According to PBEsol, the (001) facet of monoclinic CoFeSi₄ (space group No. 12) (thickness t = 12.9 Å) (remark: doubtful) has an E_surf of 2.25 J m⁻².
At the r2SCAN level, the (0001) facet of hexagonal PdAcGe (space group No. 187) shows an E_surf of 1.27 J m⁻².
According to LDA, the (100) facet of argutite (GeO₂) (thickness t = 11.1 Å) (remark: doubtful: it includes the strain energy of another functional's geometry) has an E_surf of 1.41 J m⁻².
At the PW91 level, the (111) facet of fluorite-type SrF₂ (thickness t = 6.6 Å) shows an E_surf of 0.47 J m⁻². Experiment gives the (111) surface of SrF2 (Fm-3m) a surface energy of 0.356 J/m² (single crystal, (111) face, cleavage).
At the r2SCAN level, the (11-20) facet of rhombohedral ZnCuS₂ (space group No. 160) shows an E_surf of 0.56 J m⁻².
At the WC level, the (010) facet of orthorhombic Zn₂CdMgO₄ (space group No. 38) (thickness t = 7.9 Å) (remark: doubtful: it includes the strain energy of another functional's geometry) shows an E_surf of 2.63 J m⁻².
According to r2SCAN+rVV10, the (001) surface of LiTiBi (space group P4/nmm) has an E_surf of 0.38 J m⁻².
According to r2SCAN, the (001) surface of Y2Ir2Ga (space group Immm) has an E_surf of 1.26 J m⁻².
According to optB88-vdW, the (001) facet of rocksalt TlBr (space group No. 225) (thickness t = 16.9 Å) has an E_surf of 0.20 J m⁻².
At the r2SCAN+rVV10 level, the (11-21) facet of hexagonal Au₂Th (space group No. 191) shows an E_surf of 1.64 J m⁻².
At the MACE-MPA-0+D3(BJ) (machine-learned potential) level, the (11-20) facet of trigonal ordered Sc₀.₅Ga₀.₅N (space group No. 156) (thickness t = 5.1 Å) shows an E_surf of 1.68 J m⁻².
According to r2SCAN, the (111) facet of cubic PbAu₄Th (space group No. 216) has an E_surf of 0.76 J m⁻².
According to r2SCAN+rVV10, the (331) facet of half-Heusler CdLiSb has an E_surf of 0.55 J m⁻².
At the PET-OMAD-S (machine-learned potential) level, the (11-20) surface of HfTaN2 (space group P-6m2) (7.5 Å film) shows an E_surf of 2.52 J m⁻².
According to r2SCAN, the (111) facet of tetragonal V₂Hf (space group No. 141) has an E_surf of 2.22 J m⁻².
At the r2SCAN+rVV10 level, the (001) facet of orthorhombic LuSI (space group No. 59) shows an E_surf of 0.10 J m⁻².
At the r2SCAN level, the (411) facet of cubic Nb₃Sb₄Te₃ (space group No. 229) shows an E_surf of 0.85 J m⁻².
According to r2SCAN, the (110) facet of tetragonal GaZr (space group No. 141) has an E_surf of 1.75 J m⁻².
At the r2SCAN level, the (001) surface of Ba2PtAg (space group Pmmn) shows an E_surf of 0.28 J m⁻².
According to optB86b-vdW, the (201) facet of monoclinic Cu₂GeI₄ (space group No. 12) has an E_surf of 0.22 J m⁻².
At the r2SCAN+rVV10 level, the (110) surface of V2ReTc (space group Fm-3m) shows an E_surf of 3.72 J m⁻².
At the r2SCAN+rVV10 level, the (10-11) facet of hexagonal Ba₂Sb (space group No. 194) (remark: perhaps lowered by a distortion) shows an E_surf of 0.47 J m⁻².
At the PBE level, the (10-11) facet of hexagonal AcSi₂ (space group No. 191) shows an E_surf of 0.64 J m⁻².
At the r2SCAN level, the (11-20) facet of hexagonal CoDySi₃ (space group No. 187) (spin-unpolarized) shows an E_surf of 1.64 J m⁻².
According to PBE, the (11-20) surface of HfTaC2 (space group R-3m) (4.8 Å film) (remark: doubtful: it includes the strain energy of another functional's geometry) has an E_surf of 3.69 J m⁻².
At the PBEsol level, the (110) facet of B2 AlPt (space group No. 221) (thickness t = 17.3 Å) shows an E_surf of 1.18 J m⁻².
At the PET-OMat-S (machine-learned potential) level, the (110) facet of tetragonal SrEuO₂ (space group No. 123) (thickness t = 5.1 Å) shows an E_surf of 0.32 J m⁻².
According to r2SCAN, the (100) facet of triclinic Mo₆LiS₈ (space group No. 1) has an E_surf of 0.45 J m⁻².
At the TPSS level, the (11-20) facet of rhombohedral BiSb (space group No. 160) (thickness t = 8.8 Å) (remark: doubtful: it includes the strain energy of another functional's geometry) shows an E_surf of 0.25 J m⁻².
At the LDA level, the (001) surface of FeB-type HfSi (space group Pnma) (10.3 Å film) shows an E_surf of 2.71 J m⁻².
At the r2SCAN+D3(BJ) level, the (11-20) facet of rhombohedral In₄CdAs₄S (space group No. 160) (thickness t = 8.7 Å) (remark: doubtful: it includes the strain energy of another functional's geometry) shows an E_surf of 0.63 J m⁻².
At the EAM (force field) level, the (10-10) facet of rhombohedral AgMg (space group No. 166) (thickness t = 4.3 Å) shows an E_surf of 0.72 J m⁻².